r²SCAN+rVV10 predicts that InGeSe (space group R-3m) has a magnetic moment of 0.00 μB per atom.

DFT (r2SCAN) predicts that Li2MnS6Ti2 (space group No. 12) has a magnetic moment of 0.45 μB per atom.